We ran r²SCAN+rVV10 with HSE06 band edges on SnSb2Te4 on MoSi2N4 and found that its conduction band offset E_c(SnSb2Te4) − E_c(MoSi2N4) is -0.769 eV.

We ran r²SCAN+rVV10 with HSE06 band edges on a MoSeS/PtTeS heterobilayer and found that its conduction band offset E_c(MoSeS) − E_c(PtTeS) is 0.841 eV.

When WS2 on Bi2Te2S is calculated with r²SCAN+rVV10 with HSE06 band edges, the conduction band offset E_c(WS2) − E_c(Bi2Te2S) is 1.11 eV.

When CdCl2 on ZrNI is calculated with r²SCAN+rVV10 with HSE06 band edges, the conduction band offset E_c(CdCl2) − E_c(ZrNI) is 0.636 eV.

When GaS on MgAl2S4 is calculated with r²SCAN+rVV10 with HSE06 band edges, the conduction band offset E_c(GaS) − E_c(MgAl2S4) is -0.598 eV.

We ran r²SCAN+rVV10 with HSE06 band edges on a Sb2Te2Se/HfSe2 heterobilayer and found that its conduction band offset E_c(Sb2Te2Se) − E_c(HfSe2) is 0.224 eV.

We ran r²SCAN+rVV10 with HSE06 band edges on a WSeS/HfNBr heterobilayer and found that its conduction band offset E_c(WSeS) − E_c(HfNBr) is 0.0191 eV.

We ran r²SCAN+rVV10 with HSE06 band edges on CH on phosphorene and found that its conduction band offset E_c(CH) − E_c(phosphorene) is 2.74 eV.

We ran r²SCAN+rVV10 with HSE06 band edges on MoTe2 on MoSSe and found that its conduction band offset E_c(MoTe2) − E_c(MoSSe) is -0.0649 eV.

We ran r²SCAN+rVV10 with HSE06 band edges on PtSSe on PtTe2 and found that its conduction band offset E_c(PtSSe) − E_c(PtTe2) is 0.065 eV.

We ran r²SCAN+rVV10 with HSE06 band edges on a CH/WSe2 heterobilayer and found that its conduction band offset E_c(CH) − E_c(WSe2) is 2.44 eV.

We ran r²SCAN+rVV10 with HSE06 band edges on a Sb2Te3/phosphorene heterobilayer and found that its conduction band offset E_c(Sb2Te3) − E_c(phosphorene) is -0.676 eV.

We ran r²SCAN+rVV10 with HSE06 band edges on a phosphorene/antimonene heterobilayer and found that its conduction band offset E_c(phosphorene) − E_c(antimonene) is -0.306 eV.

We ran r²SCAN+rVV10 with HSE06 band edges on a PtSSe/MoS2 heterobilayer and found that its conduction band offset E_c(PtSSe) − E_c(MoS2) is 0.247 eV.

When a ZrSe3/Cu2WS4 heterobilayer is calculated with r²SCAN+rVV10 with HSE06 band edges, the conduction band offset E_c(ZrSe3) − E_c(Cu2WS4) is -0.737 eV.

When MoTe2 on PtSe2 is calculated with r²SCAN+rVV10 with HSE06 band edges, the conduction band offset E_c(MoTe2) − E_c(PtSe2) is 0.276 eV.